Task: estimate the HSE06 hybrid DFT result for AuBa₂O₄ (space group I4/mmm).
Answer: near-Fermi-level density of states (DOS, window half-width ≈ 0.2 eV) 0.051 states/eV per atom

Q: What does r2SCAN meta-GGA give for ordered CaAuSb₀.₅As₀.₅ (space group P3m1)?
A: The calculated band gap including spin-orbit coupling is 0.00 eV.

Q: What does r2SCAN meta-GGA give for Ca₆O₈V (space group Fm-3m)?
A: The average volume per atom is 13.8 Å³ per atom.

Q: What does r²SCAN+rVV10 give for NbTe4I (space group P21/c)?
A: The ΔE_f is -0.38 eV atom⁻¹.

Task: estimate the r²SCAN+rVV10 result for C₇H₆ClNO₄S (space group P-1).
Answer: elastic stiffness C44 8.6 GPa, elastic stiffness C55 12.7 GPa, elastic stiffness C66 10.7 GPa, elastic stiffness C14 -4.4 GPa, elastic stiffness C15 -10.8 GPa and elastic stiffness C16 9.8 GPa

Task: estimate the r2SCAN meta-GGA result for Al₃MoZr₂ (space group R-3m).
Answer: inverse volume compressibility 137 GPa

Task: estimate the r²SCAN+rVV10 result for Ba₂Se₄Ti (space group Pnma).
Answer: average electron effective mass 1.40 m_0

Task: estimate the r2SCAN meta-GGA result for Pd₃Pt₄Zn₂ (space group C2/m).
Answer: ΔE_f -0.29 eV atom⁻¹